When ordered Zn0.75Cd0.25Sn2 (Pm-3m, no. 221) is calculated with PBEsol, the formation energy is 0.06 eV atom⁻¹.
When La4Zn3O9 (Pnma, no. 62) is calculated with r²SCAN0, the formation energy is -2.93 eV atom⁻¹.
When RhCuGa2 (Fm-3m, no. 225) is calculated with r2SCAN, the formation energy is -0.33 eV atom⁻¹.
We ran HSE06 on Ni5Co2Cu4 (Cm) (remark: doubtful: it includes the strain energy of another functional's geometry) and found that its formation energy is 0.04 eV atom⁻¹.
When Ge3Sn3Si2 (Cm) is calculated with PBEsol, the formation energy is 0.06 eV atom⁻¹.
When CaPbCl4 (C2/m, no. 12) is calculated with r²SCAN-L (remark: doubtful: it includes the strain energy of another functional's geometry), the formation energy is -1.96 eV atom⁻¹.
We ran r²SCAN+U on triclinic FeVO4 and found that its formation energy is -2.07 eV atom⁻¹. Experiment gives it a formation enthalpy of -277.72 kcal/mol (298 K).
We ran r2SCAN on CaNi6Ga4 (P-6m2, no. 187) and found that its formation energy is -0.36 eV atom⁻¹.